Sc2NiRuGa2 (Pmma), 1 + 1 superlattice by DFT-PBEsol → bulk modulus B 140 GPa